compound  symmetry  method  mean ε2 over 800–2500 nm (interband only, no Drude term)
Co4 Mn5 Ru1  P4/mmm  DFT (r2SCAN)  36
Al1 Ga2 Nb1  I-4m2  DFT (r2SCAN)  11
Mg1 Sb1 Zr1  P4/nmm  DFT (r2SCAN)  3.0
MoCrNiRh  Pmmm  DFT (r2SCAN)  48